First-principles data

## Zr5ZnSn3 in No. 193
DFT (r2SCAN) results
E_above_hull: 0.0 meV per atom
cohesive energy of the solid: 5.06 eV atom⁻¹
DOS at the Fermi level: 0.67 per eV per atom
band value of the electronic specific heat coefficient: 14.22 mJ/(mol K²)
crystal density: 7.60 g cm⁻³
SOC-corrected formation energy: -0.645 eV atom⁻¹